Simulation summary

WCrPt6 (Pmm2)
functional: DFT (r2SCAN)
conventional cell volume: 120.6 Å³
number of formula units Z: 1

InGaAsSb (R3m)
functional: PET-OMAD-S (machine-learned potential)
conventional cell volume (hexagonal axes): 343.0 Å³
number of formula units Z: 3

Tl2Se3 (C2/c)
functional: DFT (r2SCAN)
conventional cell volume (Z = 4): 580.9 Å³

SbI3Br2Cl6 (P-1)
functional: optB86b-vdW
conventional cell volume: 391.7 Å³
number of atoms in the cell: 12

C6H14Mo2N2O8S4Zn (P21)
functional: r2SCAN+rVV10
conventional cell volume (Z = 2): 824.4 Å³

Nb2IrPd (P4/mmm)
functional: DFT (r2SCAN)
conventional cell volume (4 atoms): 63.97 Å³

Ba2PN3 (P-1)
functional: DFT (r2SCAN)
conventional cell volume: 206.8 Å³
number of atoms in the cell: 12

LaBiSb (I4/mmm)
functional: r2SCAN+rVV10
conventional cell volume (12 atoms): 385.0 Å³

Zr6FeSb2 (P-62m)
functional: DFT (r2SCAN)
conventional cell volume: 193.6 Å³
number of atoms in the cell: 9

Ti3Ir (Immm)
functional: r2SCAN+rVV10
conventional cell volume (Z = 2): 123.5 Å³
volume per atom: 15.44 Å³

ordered Ta0.75Nb0.25Zn (I4mm)
functional: mBEEF
conventional cell volume: 262.9 Å³
number of atoms in the cell: 16

Ge5HfN8 (Pm)
functional: PET-MAD-S 1.6 (machine-learned potential)
conventional cell volume: 182.8 Å³
number of atoms in the cell: 14

TiAs2O6F2 (P-3)
functional: HSE06+D3
conventional cell volume (11 atoms): 156.8 Å³

YBi3Mg10O16 (P1)
functional: DFT (r2SCAN)
conventional cell volume (30 atoms): 360.3 Å³

MgGe2ZnO4 (P3m1)
functional: DFT (PBEsol)
conventional cell volume: 113.3 Å³
number of formula units Z: 1

EuCa2SnPb3 (C2/c)
functional: DFT (r2SCAN)
conventional cell volume (Z = 4): 913.8 Å³
volume per atom: 32.64 Å³

ZrTaMo2Si8 (C222)
functional: DFT (r2SCAN)
conventional cell volume (24 atoms): 347.7 Å³

TaPt2Se3Te3 (Cm)
functional: r2SCAN+D3(BJ)
conventional cell volume: 446.5 Å³
number of atoms in the cell: 18

Hf2FeIr2CoGa2 (P-4m2)
functional: hybrid DFT (HSE06)
conventional cell volume: 118.5 Å³
number of atoms in the cell: 8

Y4AgHg2In (R-3m)
functional: DFT (r2SCAN)
conventional cell volume (hexagonal axes, Z = 3): 609.3 Å³
volume per atom: 25.39 Å³

NaCaCoF6 (P-31c)
functional: r2SCAN+U
conventional cell volume (18 atoms): 240.7 Å³

ZnSc2ZrN4 (I-4)
functional: r2SCAN+D3(BJ)
conventional cell volume (Z = 2): 223.0 Å³

Cu2NiIn (P4/nmm)
functional: DFT (PBEsol)
conventional cell volume: 105.5 Å³
number of atoms in the cell: 8
volume per atom: 13.19 Å³

HgS (P63mc)
functional: DFT (PBE)
conventional cell volume: 216.7 Å³
number of atoms in the cell: 8
volume per atom: 27.09 Å³

Li2TeCl6 (P-31m)
functional: SevenNet-l3i5+D3(BJ) (machine-learned potential)
conventional cell volume (9 atoms): 209.4 Å³

Ca2La3YO8 (Amm2)
functional: MACE-MPA-0 (machine-learned potential)
conventional cell volume: 450.9 Å³
number of atoms in the cell: 28

tetragonal rutile SnO2
functional: rigid-ion Morse (force field)
conventional cell volume: 71.80 Å³
number of atoms in the cell: 6
volume per atom: 11.97 Å³

Ba2Sb (I4/mmm)
functional: DFT (PBEsol)
conventional cell volume (12 atoms): 491.9 Å³
volume per atom: 41.00 Å³

HfPt8 (I4/mmm)
functional: DFT (PBEsol)
conventional cell volume (18 atoms): 276.8 Å³

BaSrIrO4 (Cmcm)
functional: DFT (r2SCAN)
conventional cell volume (Z = 4): 412.1 Å³

Zr12Tl3Sn (Im-3m)
functional: DFT (r2SCAN)
conventional cell volume: 714.2 Å³
number of formula units Z: 2

Ti4Ir2Co (R-3m)
functional: DFT (r2SCAN)
conventional cell volume (hexagonal axes, Z = 3): 335.1 Å³